Ca2AgAl (P4/mmm)
functional: DFT (r2SCAN)
silver 4d occupation number per atom: 9.9
barycentre of the filled part of the Ag 4d band referenced to the Fermi energy: -4.94 eV
aluminum 3p occupation number per atom: 2.9
barycentre of the filled part of the Al 3p band referenced to the Fermi energy: -1.37 eV

As2TeSe2 (R-3m)
functional: HSE06 + SOC
intrinsic S at 300 K: -452 μV/K
intrinsic S at 600 K: -242 μV/K
intrinsic S at 900 K: -168 μV/K